First-principles data

ordered PbHf₀.₅Ti₀.₅O₃ in P4mm by DFT-PBEsol -> volume of the conventional unit cell 132.8 Å³, number of atoms in the cell 10, volume per atom 13.28 Å³
CaCoAgSi₂ in I4̄m2 by DFT-PBEsol -> cell volume (10 atoms) 165.1 Å³, volume per atom 16.51 Å³
zero-dimensional perovskite Cs₄PbBr₆ by DFT-r2SCAN -> cell volume V (hexagonal axes) 2889 Å³, number of formula units Z 6
La₂TeI₂ in P3̄m1 by vdW-DF-cx -> conventional cell volume 189.0 Å³, number of formula units Z 1, volume per atom 37.80 Å³
BiSbSe2Te in R3m by r²SCAN+D3(BJ) -> cell volume V (hexagonal axes, 15 atoms) 447.7 Å³
Fr2PdBr5 in P4/mmm by r²SCAN+rVV10 -> volume of the unit cell 302.8 Å³, number of atoms in the cell 8
orthorhombic ZnSiN2 in Pna21 by DFT-r2SCAN -> cell volume (16 atoms) 164.5 Å³
La₂NiAg in R3m by r²SCAN+rVV10 -> conventional cell volume (hexagonal axes, 12 atoms) 327.5 Å³, volume per atom 27.29 Å³
NaSr₃SiS₃ in I4̄3m by DFT-r2SCAN -> volume of the unit cell (Z = 8) 1720 Å³
C₁₀H₂₂Cl₄Se₂Sn in C2/c by r²SCAN+D3(BJ) -> unit cell volume (Z = 4) 1782 Å³
PdSn₄Te₄ in R3m by r²SCAN+rVV10 -> conventional cell volume (hexagonal axes) 834.6 Å³, number of formula units Z 3, volume per atom 30.91 Å³
AgAlTe₂ in I4̄2d by PBE+D3(BJ) -> unit cell volume (Z = 4) 488.9 Å³
YCoNi₄ in Cmmm by DFT-PBEsol -> volume of the unit cell (12 atoms) 156.7 Å³
CoPt₂Ni₈ in C2/m by SevenNet-0 (machine-learned potential) -> unit cell volume (Z = 2) 258.2 Å³, volume per atom 11.74 Å³
CaBiS2F in P4/nmm by PET-OMAD-S+D3(BJ) (machine-learned potential) -> volume of the conventional unit cell (10 atoms) 201.8 Å³
RbLiSe in P4/nmm by DFT-r2SCAN -> unit cell volume 159.4 Å³, number of atoms in the cell 6, volume per atom 26.57 Å³
Zr₄FePd in P4/mmm by DFT-PBEsol -> unit-cell volume (Z = 1) 110.5 Å³
NaKTe in F4̄3m by DFT-r2SCAN -> conventional cell volume (12 atoms) 471.7 Å³
SrAg₂GeO₄ in I222 by DFT-PBEsol -> unit cell volume 231.1 Å³, number of atoms in the cell 16
HfInSn in Cmcm by DFT-HSE06 -> unit-cell volume 267.4 Å³, number of formula units Z 4
CdHfO₃ in R3̄ by DFT-HSE06 -> unit-cell volume (hexagonal axes, 30 atoms) 393.9 Å³, volume per atom 13.13 Å³
Zn₅In₂S₈ in I4̄m2 by PET-OMat-S+D3(BJ) (machine-learned potential) -> conventional cell volume (30 atoms) 639.8 Å³
Cs₂AuBr₇ in I4/mmm by PET-OMAD-S+D3(BJ) (machine-learned potential) -> cell volume 664.2 Å³, number of formula units Z 2
SrWO₄ in P2₁/c by r²SCAN+rVV10 -> unit cell volume (Z = 4) 368.4 Å³
WZ AlAs by DFT-PBEsol -> conventional cell volume (Z = 2) 91.34 Å³
Rb3Au2I in Immm by MS1 -> unit cell volume (Z = 2) 576.0 Å³
ordered Hg₀.₂₅Zn₀.₇₅Se₀.₂₅Te₀.₇₅ in R3m by Stillinger-Weber (force field) -> unit-cell volume (hexagonal axes) 672.6 Å³, number of atoms in the cell 24
ScCuTe₂ in P3m1 by PBE+U -> volume of the conventional unit cell (4 atoms) 108.4 Å³, volume per atom 27.09 Å³
L21 ZnCo₂Ge by DFT-r2SCAN (remark: doubtful) -> unit cell volume 184.3 Å³, number of formula units Z 4
MgBeSi₂P₄ in I4̄ by DFT (LDA) -> cell volume (16 atoms) 291.7 Å³
BaAgNiAl₅ in C2 by MACE-MPA-0 (machine-learned potential) -> cell volume V 313.5 Å³, number of atoms in the cell 16
cubic perovskite CsCaCl₃ in Pm3̄m by r²SCAN0 -> cell volume V 158.1 Å³, number of formula units Z 1